[DFT (r2SCAN)] Mo1 V2 W1 (space group Fm-3m), at 3 GPa: volume = 14 Å³/atom